## ordered Hf0.875Ti0.125O2 [P1], positive charge carriers (holes)
r²SCAN + spin-orbit coupling results
Seebeck coefficient at 600 K (doping 1e+18 per cm³): 750 μV/K
Seebeck coefficient at 600 K (doping 1e+19 per cm³): 552 μV/K
Seebeck coefficient at 600 K (doping 1e+20 per cm³): 356 μV/K
Seebeck coefficient at 600 K (doping 1e+21 per cm³): 177 μV/K

## ScCu2YO2Se2 [P4mm], conduction electrons
HSE06 + spin-orbit coupling results
Seebeck coefficient at 600 K (doping 1e+18 per cm³): -638 μV/K
Seebeck coefficient at 600 K (doping 1e+19 per cm³): -440 μV/K
Seebeck coefficient at 600 K (doping 1e+20 per cm³): -245 μV/K
Seebeck coefficient at 600 K (doping 1e+21 per cm³): -79 μV/K